Simulation summary

Crystal & Symmetry & Case & Method & Remark & Result \\
\hline
orthorhombic In₆Br₅Cl & Immm & - & r2SCAN+rVV10 & - & calculated minimum direct band gap 1.17 eV \\
tetragonal LaTh₃Co₈ & P4̄m2 & - & DFT-r2SCAN & - & maximum local moment m_max 1.51 μB; μ0M 0.45 T; absolute value of the spin polarization at EF 27 %; min(E_non-FM) − EFM 46 meV per magnetic atom \\
Ba2CaCu2MoO8 & P4/mmm & - & r2SCAN+U & - & per-atom electron population of the occupied O(2p) states 5.1; occupied O 2p band center relative to the Fermi level -3.00 eV \\
orthorhombic Mg₂VN₃ & Cmc2₁ & vanadium self-interstitial, in the growth that favours it most & r2SCAN with HSE06 band edges & further charges may be stable & defect formation energy of the +4 charge state for EF at the valence band edge -2.98 eV; defect formation energy of the +3 charge state for EF at the valence band edge -2.35 eV; defect formation energy of the +2 charge state for EF at the valence band edge -1.04 eV; defect formation energy of the +1 charge state for EF at the valence band edge 0.70 eV \\
VZn7 & Fm-3m & - & DFT-r2SCAN & - & elastic constant C11 118 GPa; elastic constant C12 72.6 GPa; elastic constant C44 57.3 GPa \\
orthorhombic CrMnB₃ & Cmcm & - & DFT-r2SCAN & - & d ln μ/d ln V of the magnetic moment μ 1.84; bulk modulus B 229 GPa \\
V3W5 & Im-3m & - & DFT (LDA) & - & mean atomic volume 14 Å³ per atom \\
CuMgCl4 & P21/c & - & DFT-HSE06 & - & calculated energy band gap 2.9 eV \\
Ga4SnSb2Te & I-42m & at 600 K & r2SCAN+rVV10 & - & κL ∥ a (within one 100 nm grain) 3.5 W/mK; lattice thermal conductivity along the b axis within a single 100 nm grain 3.5 W/mK; c-axis lattice thermal conductivity of a single 100 nm grain 3.0 W/mK \\
trigonal ordered LiI₀.₅Br₀.₅ & P3m1 & - & r2SCAN+rVV10 & - & average Bader volume per Li atom 4.0 Å3; average Bader volume per I atom 56.0 Å3; average Bader volume per Br atom 47.8 Å3 \\
monoclinic AgMn₃O₈ & C2/m & - & r2SCAN+U & - & magnetic moment 0.5 μB/atom \\
KTaO3 & Pm-3m & - & r2SCAN + spin-orbit coupling & - & spin-orbit split-off energy 0.018 eV; magnitude of the valence-band spin splitting 0.00 meV; k-linear spin-splitting coefficient of the valence band 0.00 eV Å; ΔSO (conduction band) 0.44 eV; spin-splitting energy ΔE (CB) 0.00 meV \\
orthorhombic Sr₂InGaO₅ & Cmc2₁ & - & DFT-r2SCAN & - & n (E ∥ a) 1.996; index of refraction for b-polarized light 1.965; refractive index nc (E ∥ c) 1.918 \\
cubic SnS₂ (tin disulfide) & Fd3̄m & at 600 K & DFT-r2SCAN & - & phonon frequency at which cumulative κ_lat reaches 50% of the total 40 1/cm; phonon frequency at which cumulative κ_lat reaches 90% of the total 76 1/cm \\
SrInAlS4 & Cmcm & - & DFT-HSE06 & - & high-frequency dielectric constant ε∞ 4.34; refr. index 2.08; Δn 0.138; sub-bandgap reflectance 0.124; electronic polarizability αe 22.7 Å³ per formula unit \\
monoclinic Th₂(BO₄)(PO₄) & P2₁/c & - & DFT-r2SCAN & - & density of states effective mass for electrons 33 m₀; CB effective density of states at room temperature 4.7e+21 per cm³; gap to the next-higher conduction band 0.00 eV; hole eff. mass 7.4 m₀; valence band DOS mass 7.7 m₀; VB effective density of states at room temperature 5.4e+20 per cm³ \\
monoclinic Sr₃Cu₂Sn₄ & C2/m & - & DFT-r2SCAN & - & density of states at the Fermi energy 0.46 per eV per atom \\
monoclinic Tl₂In₂SnI₆ & C2/m & - & r2SCAN+rVV10 & - & distance between the nearest tin and iodine atoms 3.18 angstrom; distance between the nearest indium and iodine atoms 3.42 angstrom; distance between the nearest thallium and iodine atoms 3.43 angstrom \\
rhombohedral Mn₂Te₂Se & R3̄m & - & r2SCAN+rVV10 & - & ε2^inter(3 eV) 7.5; ε2^inter(5 eV) 6.7 \\
monoclinic Sr₂MnMoO₆ & - & at 300 K & r2SCAN+U & - & κL 2.5 W/mK; κ_lat without phonon-isotope scattering 2.5 W/mK; lattice thermal conductivity including grain-boundary scattering (100 nm grains) 2.0 W/mK; phononic thermal diffusivity 0.95 mm²/s; CV 2.63 MJ/(m³ K); heat-capacity-weighted relative anharmonic linewidth (% of phonon frequency) 4.0 \\
perovskite calcium zirconium sulfide & - & at 300 K & DFT-r2SCAN & - & percentage ratio of third-order to harmonic forces under classical thermal sampling 18; percentage of the inverse lifetime of heat-carrying phonons due to four-phonon collisions 13; percentage of κ_lat carried by phonon coherences 18 \\
rhombohedral LiTbSe₂ & R3̄m & Mg_Li center, in the growth that favours it most & r2SCAN with HSE06 band edges & further charges may be stable & defect formation energy of the +1 charge state for EF at the valence band edge -2.03 eV; defect formation energy of the 0 charge state for EF at the valence band edge 0.26 eV \\
monoclinic Zr₃Fe₂Ga₄ & C2/m & - & DFT-r2SCAN & - & Fermi-level DOS projected onto Zr 4d orbitals (per eV per Zr atom) 0.65; Fermi-level DOS projected onto Fe 3d orbitals (per eV per Fe atom) 0.66; Fermi-level DOS projected onto Ga 4s orbitals (per eV per Ga atom) 0.010; Fermi-level DOS projected onto Ga 4p orbitals (per eV per Ga atom) 0.16 \\
orthorhombic SrCuCrS₃ & Cmcm & at 600 K & DFT-r2SCAN & - & phonon frequency at which cumulative κ_lat reaches 50% of the total 64 1/cm; phonon frequency at which cumulative κ_lat reaches 90% of the total 171 1/cm \\